Simulation summary

Pd5 Rh1 Zn6 (space group Cmmm)
functional: DFT (r2SCAN)
interband ε2 (3 eV): 9.8
interband ε2 (5 eV): 7.4

Cu3 Sc1 Zn9 (space group C2/m)
functional: DFT (r2SCAN)
interband ε2 (0.5 eV): 125
interband ε2 (0.75 eV): 71
interband ε2 (1 eV): 38
interband ε2 (1.25 eV): 28
interband ε2 (1.5 eV): 25
interband ε2 (2 eV): 15

Sc4Rh2In5 (space group P2/m)
functional: DFT (r2SCAN)
interband ε2 (3 eV): 13
interband ε2 (5 eV): 7.9